DFT results

We ran r2SCAN+rVV10 on monoclinic BaSnS2 [P2_1/c, monoclinic] and found that its specific heat at constant volume at 298 K is 0.295 J/(g K).